Calculated properties

Task: estimate the r²SCAN+rVV10 result for C12H12O6P2Pb [C2/c].
Answer: elastic stiffness C11 35.8 GPa, elastic stiffness C12 12.0 GPa, elastic stiffness C13 13.7 GPa, elastic stiffness C22 22.4 GPa, elastic stiffness C23 17.2 GPa and elastic stiffness C33 37.3 GPa

Task: estimate the r²SCAN+rVV10 result for C<sub>22</sub>H<sub>26</sub>Br<sub>2</sub>N<sub>2</sub>O<sub>2</sub> [P-1].
Answer: elastic stiffness C11 20.0 GPa, elastic stiffness C12 7.2 GPa, elastic stiffness C13 3.2 GPa, elastic stiffness C22 15.8 GPa, elastic stiffness C23 11.9 GPa and elastic stiffness C33 52.1 GPa

Task: estimate the r²SCAN result for GdCo4B4 [P42/nmc].
Answer: elastic stiffness C11 401 GPa, elastic stiffness C12 182 GPa, elastic stiffness C13 121 GPa, elastic stiffness C33 477 GPa, elastic stiffness C44 78.4 GPa and elastic stiffness C66 159 GPa

Task: estimate the r²SCAN result for CaNbO<sub>3</sub> [P-1].
Answer: elastic stiffness C45 4.0 GPa, elastic stiffness C46 11.8 GPa and elastic stiffness C56 8.6 GPa

Q: What does r²SCAN give for Ba<sub>8</sub>PdPtAg<sub>2</sub> [P2/m]?
A: The elastic stiffness C12 is 9.8 GPa, the elastic stiffness C22 is 26.6 GPa, the elastic stiffness C23 is 14.5 GPa and the elastic stiffness C33 is 26.0 GPa.

Task: estimate the r²SCAN+rVV10 result for C5H6ClN3O2 [P-1].
Answer: elastic stiffness C44 13.6 GPa, elastic stiffness C55 4.9 GPa, elastic stiffness C66 6.9 GPa, elastic stiffness C14 0.7 GPa, elastic stiffness C15 -1.1 GPa and elastic stiffness C16 -3.0 GPa

Task: estimate the r²SCAN result for Zr5Pb3Si [P63/mcm].
Answer: elastic stiffness C11 211 GPa, elastic stiffness C12 70.6 GPa, elastic stiffness C13 55.2 GPa, elastic stiffness C33 198 GPa and elastic stiffness C44 70.2 GPa

Q: What does r²SCAN give for Ca<sub>2</sub>Bi<sub>2</sub>O<sub>5</sub> [P2<sub>1</sub>/c]?
A: The elastic stiffness C11 is 101 GPa, the elastic stiffness C12 is 52.2 GPa, the elastic stiffness C13 is 33.7 GPa, the elastic stiffness C22 is 138 GPa, the elastic stiffness C23 is 63.0 GPa and the elastic stiffness C33 is 117 GPa.

Q: What does r²SCAN give for ScMn<sub>5</sub>Al<sub>7</sub> [Imm2]?
A: The elastic stiffness C11 is 186 GPa, the elastic stiffness C12 is 42.4 GPa, the elastic stiffness C13 is 17.4 GPa, the elastic stiffness C22 is 204 GPa, the elastic stiffness C23 is 28.1 GPa and the elastic stiffness C33 is 234 GPa.

Q: What does r²SCAN give for La<sub>4</sub>InGe<sub>3</sub> [Pmm2]?
A: The elastic stiffness C11 is 105 GPa, the elastic stiffness C12 is 45.3 GPa, the elastic stiffness C13 is 30.5 GPa, the elastic stiffness C22 is 102 GPa, the elastic stiffness C23 is 41.3 GPa and the elastic stiffness C33 is 117 GPa.

Q: What does r²SCAN give for Rh<sub>4</sub>In<sub>3</sub>Al [P4/mmm]?
A: The elastic stiffness C11 is 289 GPa, the elastic stiffness C12 is 101 GPa, the elastic stiffness C13 is 153 GPa, the elastic stiffness C33 is 235 GPa, the elastic stiffness C44 is 93.3 GPa and the elastic stiffness C66 is 81.0 GPa.

Task: estimate the r²SCAN+rVV10 result for C<sub>4</sub>H<sub>12</sub>O<sub>10</sub>Sr [P-1].
Answer: elastic stiffness C11 50.1 GPa, elastic stiffness C12 22.7 GPa, elastic stiffness C13 24.5 GPa, elastic stiffness C22 54.0 GPa, elastic stiffness C23 33.7 GPa and elastic stiffness C33 66.0 GPa

Task: estimate the r²SCAN result for Ti<sub>3</sub>CuAl<sub>2</sub>N [Fd-3m].
Answer: elastic stiffness C11 330 GPa, elastic stiffness C12 79.5 GPa and elastic stiffness C44 126 GPa

Task: estimate the r²SCAN result for Mn<sub>5</sub>Sn [Cmmm].
Answer: elastic stiffness C11 128 GPa, elastic stiffness C12 64.0 GPa, elastic stiffness C13 41.1 GPa, elastic stiffness C22 98.3 GPa, elastic stiffness C23 65.7 GPa and elastic stiffness C33 126 GPa

Task: estimate the r²SCAN result for Ca<sub>2</sub>IrPd<sub>3</sub>Ga<sub>4</sub> [P-4m2].
Answer: elastic stiffness C11 134 GPa, elastic stiffness C12 78.4 GPa, elastic stiffness C13 96.0 GPa, elastic stiffness C33 134 GPa, elastic stiffness C44 29.5 GPa and elastic stiffness C66 37.3 GPa

Q: What does r²SCAN give for double perovskite Sr<sub>2</sub>SmNbO<sub>6</sub>?
A: The elastic stiffness C44 is 73.9 GPa, the elastic stiffness C55 is 64.0 GPa, the elastic stiffness C66 is 82.2 GPa, the elastic stiffness C15 is -1.6 GPa, the elastic stiffness C25 is 10.1 GPa and the elastic stiffness C35 is -11.7 GPa.

Task: estimate the r²SCAN result for YZnGa<sub>3</sub> [C2] (remark: elastically unstable).
Answer: elastic stiffness C46 -31.9 GPa

Q: What does r²SCAN give for BaBPO5 [P3121]?
A: The elastic stiffness C11 is 147 GPa, the elastic stiffness C12 is 59.4 GPa, the elastic stiffness C13 is 40.4 GPa, the elastic stiffness C33 is 238 GPa, the elastic stiffness C44 is 36.5 GPa and the elastic stiffness C14 is 4.4 GPa.

Task: estimate the r²SCAN result for MnNbVSe<sub>4</sub> [Cm].
Answer: elastic stiffness C44 50.3 GPa, elastic stiffness C55 36.4 GPa, elastic stiffness C66 27.9 GPa, elastic stiffness C15 -8.3 GPa, elastic stiffness C25 8.9 GPa and elastic stiffness C35 -2.5 GPa

Q: What does r²SCAN+rVV10 give for Ag<sub>2</sub>GeSiTe<sub>4</sub> [Fmm2]?
A: The elastic stiffness C11 is 56.7 GPa, the elastic stiffness C12 is 24.3 GPa, the elastic stiffness C13 is 26.7 GPa, the elastic stiffness C22 is 117 GPa, the elastic stiffness C23 is 36.0 GPa and the elastic stiffness C33 is 43.6 GPa.

Task: estimate the r²SCAN result for La<sub>6</sub>YAg<sub>2</sub> [C2/m].
Answer: elastic stiffness C44 15.5 GPa, elastic stiffness C55 14.6 GPa, elastic stiffness C66 20.2 GPa, elastic stiffness C15 -1.8 GPa, elastic stiffness C25 1.2 GPa and elastic stiffness C35 2.3 GPa

Task: estimate the r²SCAN result for Y<sub>2</sub>GeO<sub>5</sub> (yttrium oxyorthogermanate) [Pnma].
Answer: elastic stiffness C44 105 GPa, elastic stiffness C55 68.7 GPa and elastic stiffness C66 90.7 GPa

Task: estimate the r²SCAN result for CsPb [I41/acd].
Answer: elastic stiffness C11 16.2 GPa, elastic stiffness C12 8.3 GPa, elastic stiffness C13 6.5 GPa, elastic stiffness C33 21.2 GPa, elastic stiffness C44 6.3 GPa and elastic stiffness C66 7.3 GPa

Task: estimate the r²SCAN+rVV10 result for BaSrBi<sub>4</sub> [Pm].
Answer: elastic stiffness C11 54.3 GPa, elastic stiffness C12 27.1 GPa, elastic stiffness C13 19.6 GPa, elastic stiffness C22 62.0 GPa, elastic stiffness C23 22.7 GPa and elastic stiffness C33 43.7 GPa

Task: estimate the r²SCAN+U and HSE06 result for FeV<sub>3</sub>(PO<sub>4</sub>)<sub>6</sub> [R3].
Answer: elastic stiffness C15 0.5 GPa

Task: estimate the r²SCAN result for Sc5Mg2Hf [I4/mmm].
Answer: elastic stiffness C11 82.2 GPa, elastic stiffness C12 43.8 GPa, elastic stiffness C13 46.9 GPa, elastic stiffness C33 74.0 GPa, elastic stiffness C44 60.4 GPa and elastic stiffness C66 45.6 GPa

Q: What does r²SCAN give for Sr<sub>3</sub>Zn<sub>2</sub>Ga [P4/mmm]?
A: The elastic stiffness C11 is 51.8 GPa, the elastic stiffness C12 is 18.4 GPa, the elastic stiffness C13 is 19.3 GPa, the elastic stiffness C33 is 52.0 GPa, the elastic stiffness C44 is 26.2 GPa and the elastic stiffness C66 is 25.2 GPa.

Q: What does r²SCAN give for CoRh<sub>2</sub>PtAl<sub>4</sub> [R-3m]?
A: The elastic stiffness C11 is 342 GPa, the elastic stiffness C12 is 132 GPa, the elastic stiffness C13 is 117 GPa, the elastic stiffness C33 is 356 GPa, the elastic stiffness C44 is 86.9 GPa and the elastic stiffness C14 is -22.3 GPa.

Task: estimate the r²SCAN+rVV10 result for Ba<sub>2</sub>SrYS<sub>4</sub> [P2/m].
Answer: elastic stiffness C44 50.7 GPa, elastic stiffness C55 48.5 GPa, elastic stiffness C66 36.6 GPa, elastic stiffness C15 -16.5 GPa, elastic stiffness C25 18.1 GPa and elastic stiffness C35 -0.9 GPa

Q: What does r²SCAN+U give for VO2 [P-1]?
A: The elastic stiffness C24 is -1.2 GPa, the elastic stiffness C25 is -6.1 GPa, the elastic stiffness C26 is -25.8 GPa, the elastic stiffness C34 is 1.5 GPa, the elastic stiffness C35 is -22.5 GPa and the elastic stiffness C36 is -15.3 GPa.

Q: What does r²SCAN+rVV10 give for BiAgBaS3 [P21/m, monoclinic]?
A: The elastic stiffness C44 is 22.6 GPa, the elastic stiffness C55 is 19.3 GPa, the elastic stiffness C66 is 41.1 GPa, the elastic stiffness C15 is -8.3 GPa, the elastic stiffness C25 is -0.5 GPa and the elastic stiffness C35 is -1.5 GPa.

Q: What does r²SCAN give for Zn<sub>4</sub>InGaO<sub>7</sub> [P6<sub>3</sub>/mmc]?
A: The elastic stiffness C11 is 239 GPa, the elastic stiffness C12 is 139 GPa, the elastic stiffness C13 is 115 GPa, the elastic stiffness C33 is 263 GPa and the elastic stiffness C44 is 47.2 GPa.